{"formula": "Na6Cd2O2(O2)3", "sg": "R3m", "case": "(11-20)-oriented surface", "xc": "DFT (r2SCAN)", "remark": "perhaps lowered by a distortion", "surface formation energy [J m-2]": 0.8}
{"formula": "GeI2Br2", "sg": "C2/c", "case": "(11-1)-oriented surface", "xc": "r²SCAN+rVV10", "surface formation energy [J m-2]": 0.1}
{"formula": "KSi2P3", "sg": "C2/c", "case": "(11-1)-oriented surface, outermost layer Si, subsurface 2 P and 2 P", "xc": "DFT (r2SCAN)", "surface formation energy [J m-2]": 0.6}
{"formula": "Ba2Nd2Cu2Ti2O11", "sg": "P4/mmm", "case": "(112)-oriented surface", "xc": "DFT (r2SCAN)", "surface formation energy [J m-2]": 1.3}
{"formula": "Rh3In", "sg": "I4/mmm", "case": "(100)-oriented surface, 5.9 Å film", "xc": "DFT (PBEsol)", "surface formation energy [J m-2]": 2.1}
{"formula": "Ti3V5Co8Cu3Si8", "sg": "Pmm2", "case": "(130)-oriented surface, no spin", "xc": "DFT (r2SCAN)", "remark": "may be polar", "surface formation energy [J m-2]": 2.6}
{"formula": "NiPt3", "sg": "I4/mmm", "case": "(112) surface, ending in NiPt3 over NiPt3", "xc": "DFT (r2SCAN)", "surface formation energy [J m-2]": 1.6}
{"formula": "Zr4TiN5", "sg": "C2/m", "case": "(31-2)-oriented surface", "xc": "DFT (r2SCAN)", "surface formation energy [J m-2]": 1.5}
{"formula": "LaBi2O4Br", "sg": "P4/mmm", "case": "(001)-oriented surface", "xc": "DFT (r2SCAN)", "remark": "may be polar", "surface formation energy [J m-2]": 0.9}
{"formula": "BaRhSn4", "sg": "Pmma", "case": "(001)-oriented surface", "xc": "DFT (r2SCAN)", "surface formation energy [J m-2]": 0.4}
{"formula": "In2Se3", "sg": "Cc", "case": "(010)-oriented surface, outermost layer InSe2, subsurface Se", "xc": "r²SCAN+rVV10", "surface formation energy [J m-2]": 0.5}
{"formula": "Ba2Re2O9", "sg": "P4/nmm", "case": "(201) surface", "xc": "DFT (PBEsol)", "surface formation energy [J m-2]": 0.3}